Simulation summary

r²SCAN gives Ba4CaMg3 (Pmmm) a clean-limit London penetration depth (r2SCAN, with any spin-orbit correction) of 90 nm, a r2SCAN superconducting coherence length in the clean limit, including any spin-orbit correction of 2599 nm, a product λ⟨ω²⟩ of EPC constant and mean square phonon frequency in r2SCAN, with any SOC correction of 38 meV², a logarithmic moment ω_log of the Eliashberg spectral function at the r2SCAN level, after any spin-orbit correction of 7.0 meV and a depairing current density Jd of the defect-free crystal of 0.48 MA/cm².